When trigonal SrCaAu₂P₂ (P3̄m1, no. 164) is calculated with DFT-HSE06, the calculated energy gap including spin-orbit interaction is 0.00 eV.
We ran DFT-HSE06 on a configurationally random alloy of WₓMo₁₋ₓS₂ (x = 0.619) (P6₃/mmc, no. 194) and found that its calculated energy gap including spin-orbit interaction is 1.51 eV, its calculated minimum direct band gap over the sampled k-points is 2.25 eV and its calculated bandgap bowing coefficient b is 0.03 eV.
We ran DFT-HSE06 on a configurationally random alloy of GaSb₁₋ₓPₓ (x = 0.889) (F4̄3m, no. 216) and found that its calculated energy gap including spin-orbit interaction is 1.93 eV, its calculated minimum direct band gap is 2.42 eV, its calculated bandgap bowing coefficient b is 1.50 eV and its bowing parameter with spin-orbit coupling is 1.77 eV.
We ran DFT-HSE06 on rhombohedral Y₁₅CuTi₁₅WO₅₆ (R3̄m, no. 166) and found that its calculated energy gap including spin-orbit interaction is 1.85 eV.
When TaNiAs (Pnma) is calculated with DFT-r2SCAN, the calculated energy gap including spin-orbit interaction is 0.00 eV.
When BaPd2Sb2 (P21/m) is calculated with DFT-HSE06, the calculated energy gap including spin-orbit interaction is 0.00 eV.
When V2FeCoIr2Al2 (P-4m2) is calculated with DFT-r2SCAN, the calculated energy gap including spin-orbit interaction is 0.00 eV.
We ran DFT-HSE06 on trigonal Tl₃₁Cu(P₂O₇)₈ (P3, no. 143) and found that its calculated energy gap including spin-orbit interaction is 2.85 eV.